Computed values

## Ba2LaTaO6 (C2/m), N on O's site, site 8j at 0.04 0.27 0.31, in the growth that favours it most
r²SCAN with HSE06 band edges results
remark: further charges may be stable
E_f(q = +3, EF = E_VBM): -3.06 eV
E_f(q = +2, EF = E_VBM): -1.82 eV
E_f(q = +1, EF = E_VBM): 0.09 eV
E_f(q = 0, EF = E_VBM): 2.16 eV
E_f(q = -1, EF = E_VBM): 4.18 eV